Q: What does r²SCAN give for Ce(BH4)3 in Fm-3c, No. 226?
A: The energy above hull is 0.0 meV/atom, the cohesive energy is 3.49 eV/atom and the density is 1.60 g/cm³.

Task: estimate the r2SCAN+rVV10 result for Cs3Y3PuSe8 (cesium yttrium plutonium selenide) in R-3m, No. 166.
Answer: energy above hull 24 meV/atom, cohesive energy 4.66 eV/atom, density 5.02 g/cm³ and formation energy with spin-orbit coupling -1.955 eV/atom

Task: estimate the r2SCAN+rVV10 result for Ga2SnGeS6 in Fdd2.
Answer: energy above hull 48 meV/atom, cohesive energy 3.80 eV/atom, density 3.68 g/cm³ and formation energy with spin-orbit coupling -0.590 eV/atom
In the lab, it shows a density of 3.651 g/cm³ (orthorhombic, calculated from X-ray cell).

Q: What does r2SCAN+rVV10 give for Ca4NS in P2/m, No. 10?
A: The energy above hull is 88 meV/atom, the cohesive energy is 3.99 eV/atom and the density is 2.13 g/cm³.

Task: estimate the r2SCAN+rVV10 result for Ba2Sb2O2Se3 in C2/m, No. 12.
Answer: energy above hull 0.0 meV/atom, cohesive energy 4.36 eV/atom, density 5.66 g/cm³ and formation energy with spin-orbit coupling -1.705 eV/atom

Task: estimate the r²SCAN result for NaTiIO6 in P-31c, No. 163.
Answer: energy above hull 23 meV/atom, cohesive energy 4.29 eV/atom, density 4.19 g/cm³ and formation energy with spin-orbit coupling -1.610 eV/atom

Q: What does r²SCAN give for PbFeIO6 in P312?
A: The energy above hull is 0.0 meV/atom, the cohesive energy is 3.82 eV/atom, the density is 6.36 g/cm³ and the formation energy with spin-orbit coupling is -0.904 eV/atom.

Task: estimate the r2SCAN+U+rVV10 result for K3V2Cl9 in P63/mmc.
Answer: energy above hull 3 meV/atom and density 2.54 g/cm³